Simulation summary

r2SCAN with spin–orbit coupling predicts that InGeTe3 (R-3) (remark: The undoped crystal's own electrons and holes change the coefficient by 10 μV/K or more up to 10¹⁹ per cm³ at 900 K, and the second set's often at heavier doping and lower temperature too. Those values hang on the gap, and on giving electrons and holes the same relaxation time. r2SCAN usually makes a gap too narrow. HSE06 gives these bands a gap of 0.95 eV) has a S (undoped, τ ∝ 1/DOS, 600 K) of 21 uV/K and a S (undoped, τ ∝ 1/DOS, 900 K) of -70 uV/K.

r2SCAN+rVV10 predicts that orthorhombic CsHoCoSe<sub>3</sub> (Cmcm, orthorhombic) (absolute temperature 300 K) has a cubic anharmonic force as a percentage of the harmonic force at classical thermal displacements of 21, a four-phonon scattering as a percentage of all scattering of heat-carrying phonons of 14 and a percentage of κ<sub>lat</sub> carried by phonon coherences of 4.

r2SCAN shifted to the HSE06 gap predicts that monoclinic LiAgNpO<sub>5</sub> (C2/c, monoclinic) has a theoretical blueshift of the absorption onset from the bandgap of 0.03 eV, a direct absorption onset at α = 10 μm⁻¹ of 1.77 eV and an ideal solar cell efficiency for a 0.5 μm thick absorber with direct absorption only of 31.3 %.

r2SCAN+rVV10 gives 119Sn Mössbauer spectroscopy of monoclinic Mn<sub>2</sub>SnS<sub>6</sub> (C2/m, monoclinic) a Sn IS vs. CaSnO<sub>3</sub> or SnO<sub>2</sub> of 1.13 mm/s, a Mössbauer quadrupole splitting of tin of -0.29 mm/s, a V<sub>zz</sub> at the Sn nucleus of 3.43 ×10²¹ V/m² and an EFG asymmetry (Sn) of 0.25.

r2SCAN+rVV10 shifted to the HSE06 gap predicts that K2Zn3Cl8 (C2/m) has a refractive index at 589 nm at 48° to the c axis of 1.67, a RI at 589 nm (along b) of 1.69 and a RI at 589 nm (vibration direction 23° from a) of 1.73.

r2SCAN gives LiNbCrB6 (P63/mmc) (no spin) a G-modulus of 233 GPa and a modulus of elasticity of 531 GPa.

r2SCAN gives orthorhombic Ba<sub>4</sub>InNbO<sub>8</sub> (Cmmm, orthorhombic) a B/G of 2.09, a longitudinal acoustic velocity of 5.33 km/s, a shear wave velocity of 2.88 km/s, an average sound velocity of 3.22 km/s, a Debye characteristic temperature of 376 K and a lower limit of lattice thermal conductivity of 0.95 W/m-K.

r2SCAN+U predicts that monoclinic LaZnFe<sub>2</sub>O<sub>6</sub> (Pm, monoclinic) has an electron m* at 2° relative to [101] of 0.28 m_e, an electron effective mass along [10−1] of 1.1 m_e and an electron m* (∥ b) of 1.2 m_e.

r2SCAN predicts that Y6As5F (C2/m) has an average partial charge on yttrium by Bader partitioning of 1.78 e, an average partial charge on arsenic by Bader partitioning of -1.95 e and an average partial charge on fluorine by Bader partitioning of -0.93 e.

PBEsol+DMFT gives the tetragonal YFeSi (1 0 0) surface (P4/nmm, tetragonal) (slab thickness = 10.0 Å) a largest paramagnetic-state d-shell local moment at long times of 1.094 μ_B, a largest instantaneous d-electron local moment of 1.933 μ_B and a quasi-particle mass in units of the bare band mass of 1.815.

r2SCAN predicts that a neutral hydrogen interstitial defect (H<sub>i</sub>) in orthorhombic Mg<sub>5</sub>Sc<sub>6</sub>Al (Cmmm, orthorhombic) (calculated in a cell of 36 atoms) has an electronic DOS in a window of about ±0.4 eV centered on the Fermi energy of 0.839 states/eV per atom.

r2SCAN+rVV10 predicts that defect chalcopyrite ZnIn<sub>2</sub>Se<sub>4</sub> has an E<sub>hull</sub> of 0.0 meV/atom, an E<sub>coh</sub> of 3.28 eV atom⁻¹ and a ρ of 5.41 g/cm3. Measurements on it find a density of 5.44 g/cm³ (defect chalcopyrite).

r2SCAN gives rhombohedral TiZn<sub>3</sub>Ga<sub>3</sub> (R-3m, rhombohedral) an electron occupation of the 3d subshell per titanium atom of 3.3, a band center ε_3d − E<sub>F</sub> of occupied Ti states of -1.38 eV, an electron occupation of the 3d subshell per zinc atom of 10, a band center ε_3d − E<sub>F</sub> of occupied Zn states of -7.39 eV, an electron occupation of the 4s subshell per gallium atom of 1.2 and a band center ε_4s − E<sub>F</sub> of occupied Ga states of -6.49 eV.

r2SCAN predicts that Se in dilute solid solution in tetragonal Sr<sub>2</sub>Bi<sub>2</sub>Ti<sub>2</sub>OF<sub>2</sub> (I4/mmm, tetragonal) (remark: it replaces Bi; with a chemical potential of -0.5 eV for the replaced atom) has an impurity solution energy relative to its pure element of -2.16 eV.

r2SCAN+rVV10 gives monoclinic CoPtSb<sub>6</sub> (C2/m, monoclinic) an electron occupation of the 3d subshell per cobalt atom of 8.0, a band center ε_3d − E<sub>F</sub> of occupied Co states of -2.37 eV, an electron occupation of the 5d subshell per platinum atom of 8.9, a band center ε_5d − E<sub>F</sub> of occupied Pt states of -4.74 eV, an electron occupation of the 5s subshell per antimony atom of 1.7 and a band center ε_5s − E<sub>F</sub> of occupied Sb states of -9.97 eV.

PET-OMat-S (machine-learned potential) gives monoclinic Pt<sub>2</sub>AgB (P2<sub>1</sub>/m, monoclinic) a G<sub>VRH</sub> of 40.79 GPa, an E<sub>VRH</sub> of 112.9 GPa, a Poisson's ratio (Hill) of 0.384, a longitudinal wave velocity of the polycrystalline aggregate of 3.806 km/s, an isotropic aggregate V<sub>S</sub> of 1.652 km/s and a Θ<sub>D</sub> (elastic) of 229.8 K.

HSE06 gives an oxygen vacancy (V<sub>O</sub>) in yttrium aluminum garnet (Y<sub>3</sub>Al<sub>5</sub>O<sub>12</sub>) (remark: further charges may be stable) a (1+/2+) CTL above the VBM of 3.65 eV, a (1+/2+) CTL below the CBM of 2.66 eV, a (0/1+) CTL above the VBM of 3.92 eV and a (0/1+) CTL below the CBM of 2.39 eV.

r2SCAN+U predicts that the orthorhombic BaDy<sub>2</sub>NiO<sub>5</sub> (1 0 0) surface (Immm, orthorhombic) (terminated by BaDy<sub>2</sub>NiO<sub>5</sub> over BaDy<sub>2</sub>NiO<sub>5</sub>) has a perpendicular relaxation of the outermost dysprosium atoms away from the slab's central plane of -0.17 Å, a perpendicular relaxation of the outermost barium atoms away from the slab's central plane of -0.31 Å and a perpendicular relaxation of the outermost nickel atoms away from the slab's central plane of 0.01 Å.

r2SCAN predicts that Sc3MgGa (Cmcm) has an elastic constant C<sub>11</sub> of 127 GPa, an elastic constant C<sub>12</sub> of 56.1 GPa, an elastic constant C<sub>13</sub> of 12.9 GPa, an elastic constant C<sub>22</sub> of 75.1 GPa, an elastic constant C<sub>23</sub> of 57.4 GPa and an elastic constant C<sub>33</sub> of 128 GPa.

r2SCAN+rVV10 gives orthorhombic KAuNpSe<sub>3</sub> (Cmcm, orthorhombic) an electron m* (∥ a) of 2.4 m_e, a conduction-band effective mass along c of 5.2 m_e and an electron m* (∥ b) of 29 m_e.

r2SCAN+rVV10 predicts that a Ru(10-11) contact to 1L-α-In<sub>2</sub>Se<sub>3</sub> (octahedral In down) (remark: the sheet didn't stay whole) has an unrelaxed work of separation W<sub>sep</sub> of 3.282 J m⁻², an interlayer distance of 1.775 Å, a contact work function of 5.115 eV and a shift of the vacuum level caused by the 2D overlayer of -0.914 eV.

r2SCAN predicts that the (101) surface of PdPt2F9 (C2) (ending in PtF2 over F) has a mean tensile surface stress (τ<sub>11</sub> + τ<sub>22</sub>)/2 of 0.1 N/m.

r2SCAN predicts that Na3CrN3 (Cmc21) has an electron DOS effective mass of 2.1 m_e, a N<sub>c</sub> at 300 K of 7.5e+19 cm^-3, an energy separation between the two lowest conduction bands of 1.15 eV, an effective mass of a hole (m*<sub>h</sub>) of 3.0 m_e, a density of states effective mass of holes of 6.2 m_e and an effective density of states in the valence band at 300 K of 3.9e+20 cm^-3.

r2SCAN with spin–orbit coupling predicts that monoclinic Hg<sub>2</sub>ZnTe<sub>3</sub> (Cc, monoclinic) (remark: The undoped crystal's own electrons and holes change the coefficient by 10 μV/K or more up to 10¹⁹ per cm³ at 300 K, up to 10¹⁹ at 600 K and up to 10²⁰ at 900 K, and the second set's often at heavier doping and lower temperature too. Those values, of which some even have their sign reversed, hang on the gap, and on giving electrons and holes the same relaxation time. r2SCAN usually makes a gap too narrow. HSE06 gives these bands a gap of 0.38 eV) has an intrinsic σ/τ along the most conductive axis at 300 K of 0.35 ×10¹⁸ per Ω m s, an intrinsic σ/τ along the most conductive axis at 600 K of 0.94 ×10¹⁸ per Ω m s, an intrinsic σ/τ along the most conductive axis at 900 K of 1.8 ×10¹⁸ per Ω m s, a σ<sub>2</sub>/τ (undoped, 300 K) of 0.33 ×10¹⁸ per Ω m s, a σ<sub>2</sub>/τ (undoped, 600 K) of 0.89 ×10¹⁸ per Ω m s and a σ<sub>2</sub>/τ (undoped, 900 K) of 1.7 ×10¹⁸ per Ω m s.

r2SCAN predicts that V2CoIr2CuAl2 (P-4m2) has an enthalpy of formation of -0.58 eV atom⁻¹.

r2SCAN+U predicts that kieserite-type CoSeO4·H2O (at 300 K) has a phonon frequency at 50% of cumulative κ<sub>lat</sub> (grain size 100 nm) of 68 cm-1.

r2SCAN predicts that monoclinic LiNbTe<sub>3</sub>O<sub>12</sub> (P2, monoclinic) has an electron occupation of the 2p subshell per oxygen atom of 4.9 and an O 2p-band center vs. VBM (occupied states) of -2.32 eV.

MN15-L predicts that monoclinic Cd<sub>2</sub>ZnS<sub>3</sub> (Cc, monoclinic) has a theoretical smallest direct gap of 2.082 eV.

PBEsol with spin–orbit coupling predicts that cubic HfNb<sub>15</sub> (Pm-3m, cubic) has an electron-phonon resistivity at 300 K of 30.0 μΩ-cm.

HSE06 with spin–orbit coupling gives holes in monoclinic BiSbTe<sub>3</sub> (P2/m, monoclinic) a Seebeck coefficient at 900 K and a carrier concentration of 1e+19 cm⁻³ of 57 uV/K, a Seebeck coefficient at 900 K and a carrier concentration of 1e+20 cm⁻³ of 175 uV/K and a Seebeck coefficient at 900 K and a carrier concentration of 1e+21 cm⁻³ of 82 uV/K.

r2SCAN+rVV10 gives HfSnS4 (P2/m) a ⟨V<sub>Bader</sub>⟩(Hf) of 12.1 Å3, a ⟨V<sub>Bader</sub>⟩(Sn) of 14.3 Å3 and a ⟨V<sub>Bader</sub>⟩(S) of 27.8 Å3.

r2SCAN+U predicts that triclinic LiWF<sub>6</sub> (P-1, triclinic) has an elastic constant C<sub>24</sub> of 6.8 GPa, an elastic constant C<sub>25</sub> of -0.9 GPa, an elastic constant C<sub>26</sub> of -0.3 GPa, an elastic constant C<sub>34</sub> of -0.8 GPa, an elastic constant C<sub>35</sub> of 0.6 GPa and an elastic constant C<sub>36</sub> of -0.8 GPa.